According to GGA-PBEsol, Ra4As3PH4 (R3m) has a volume of the conventional unit cell (hexagonal axes) of 970.8 Å³ and a number of formula units Z of 3.

At the GGA-PBE level, MnMgGd2O6 (P21/c, No. 14) shows a unit-cell volume (20 atoms) of 227.8 Å³.

According to PET-OMat-S (machine-learned potential), YNi3AlTl (Imma) has a unit-cell volume of 394.7 Å³, a number of atoms in the cell of 24 and a volume per atom of 16.45 Å³.

According to GGA-PBEsol, YSc3O8 (Cm) has a cell volume V of 263.2 Å³ and a number of atoms in the cell of 24.

According to r²SCAN, Ni6Ag3Cd2In13 (Amm2) has a unit cell volume (48 atoms) of 935.0 Å³.

According to GGA-PBEsol, GaRbPH (P3m1, No. 156) has a cell volume of 83.26 Å³ and a number of formula units Z of 1.

At the r²SCAN+D3(BJ) level, ZrHf3S2Se6 (P3m1, No. 156) shows a unit cell volume of 293.7 Å³, a number of formula units Z of 1 and a volume per atom of 24.48 Å³.

At the r²SCAN+D4 level, AlInZn2O5 (P63/mmc, No. 194) shows a cell volume of 202.7 Å³ and a number of formula units Z of 2.

According to PET-MAD-S 1.6+D3(BJ) (machine-learned potential), Al4Ga2P3As3 (P-4m2, No. 115) has a volume of the unit cell of 255.8 Å³ and a number of atoms in the cell of 12.

According to GGA-PBEsol, InAlCuAgSe4 (I-4, No. 82) has a unit-cell volume (16 atoms) of 385.5 Å³ and a volume per atom of 24.10 Å³.

At the r²SCAN level, Cu2Zn7Ga2 (C2/m) shows a cell volume of 314.8 Å³ and a number of formula units Z of 2.

At the GGA-PBEsol level, Mg4Hg2SeTe5 (P3m1, No. 156) shows a volume of the unit cell of 392.5 Å³ and a number of formula units Z of 1.

At the rev-vdW-DF2 level, rock-salt SrO (Fm-3m, No. 225) shows a volume of the conventional unit cell (8 atoms) of 137.8 Å³.

According to r²SCAN, CuPt-ordered Ga2AsP has a conventional cell volume (hexagonal axes) of 257.6 Å³ and a number of atoms in the cell of 12.

At the LDA level, ZnIn2GeO6 (P-3m1) shows a volume of the conventional unit cell of 121.0 Å³, a number of atoms in the cell of 10 and a volume per atom of 12.10 Å³.

According to r²SCAN, Al4Rh5Fe (P4/mmm, No. 123) has a cell volume of 132.4 Å³, a number of atoms in the cell of 10 and a volume per atom of 13.24 Å³.

At the r²SCAN+rVV10 level, CoIr2Mn (P4/mmm, No. 123) (remark: doubtful) shows a cell volume of 52.59 Å³ and a number of atoms in the cell of 4.

At the rVV10 level, TaSi2C3 (P3m1, No. 156) shows a unit-cell volume of 67.76 Å³ and a number of formula units Z of 1.

At the HSE level, WCaSrO5 (P1, No. 1) shows a cell volume (Z = 1) of 130.4 Å³.

At the r²SCAN+U level, IrCu16Y7O32 (C2, No. 5) shows a unit cell volume of 1208 Å³ and a number of formula units Z of 2.

According to PET-OMat-S (machine-learned potential), GePb3C3Sn (Cm, No. 8) has a unit cell volume of 343.0 Å³ and a number of atoms in the cell of 16.

At the MACE-MPA-0 (machine-learned potential) level, ZnCd3Mg2O6 (C2, No. 5) shows a unit cell volume of 426.4 Å³, a number of atoms in the cell of 24 and a volume per atom of 17.77 Å³.

According to GGA-PBEsol, Pb2SSe (R-3m) has a cell volume V (hexagonal axes) of 323.5 Å³ and a number of atoms in the cell of 12.

According to r²SCAN, UPt3 (R-3m) has a volume of the unit cell (hexagonal axes, Z = 9) of 643.0 Å³ and a volume per atom of 17.86 Å³.